DFT results

At the GGA-PBE level, L12 Fe3Ge shows a total spin moment of 6.27 μB per formula unit. At the LDA level, Co4GeTi [P-6m2, No. 187] shows a total spin moment of 0.00 μB per formula unit. According to HSE, Fe9O10 [P-1] (remark: not the ground state) has a total spin moment of 38.0 μB per formula unit. According to r²SCAN, PdCo2Zr6 [Immm, No. 71] has a total spin moment of 0.00 μB per formula unit. According to GGA-PBEsol, Ge2V2Te5 [P3m1, No. 156] (remark: another spin order may be lower) has a total spin moment of 4.38 μB per formula unit. According to r²SCAN+U, Ac2MnNiO6 [Fm-3m, No. 225] has a total spin moment of 5.0 μB per formula unit. According to r²SCAN+rVV10, NiPdFe [C2/m, No. 12] has a total spin moment of 4.06 μB per formula unit. At the GGA-PBE level, AgScSe2 [R3m] shows a total spin moment of 0.00 μB per formula unit.